According to r2SCAN, Na4CeSc3Se8 [No. 166] has a total magnetic moment of 1.00 μB/formula unit.
At the r2SCAN level, ZrRhAs [F-43m] shows a total spin moment of 0.00 μB/formula unit.
At the optB88-vdW level, TiGa3O6 [No. 146] (remark: another spin order may be lower) shows a magnetic moment of 0.94 μB per formula unit.
At the r²SCAN+rVV10 level, CoAlO2(OH)2 [No. 26] shows a total spin moment of 0.00 μB/formula unit.
According to r2SCAN, Ba2Zn3Si [Fmmm] has a net moment per formula unit of 0.00 μB.
At the r2SCAN level, FeHg13 [No. 12] (remark: another spin order may be lower) shows a magnetic moment of 2.92 μB per formula unit.
At the r²SCAN+U level, Ba2PuAmO6 [No. 71] shows a magnetic moment of 9.0 μB per formula unit.
According to r2SCAN, CaAl3 [No. 166] has a total spin moment of 0.00 μB/formula unit.
At the r²SCAN+rVV10 level, GdMn2 [No. 227] shows a total magnetic moment per formula unit of 0.00 μB.
At the PBEsol level, BaLa3Te4 [Cmmm] shows a net moment of 0.00 μB per formula unit.
According to r2SCAN, Cu2ZnSiTe4 [No. 31] has a magnetic moment of 0.00 μB per formula unit.
At the PBE level, NaLiMn2Se4 [Pm] (remark: another spin order may be lower) shows a net moment of 8.0 μB/formula unit.